Simulation summary

OFR2 gives Sc3Ga2N5 (space group No. 139) a mean atomic volume of 10.7 A^3/atom.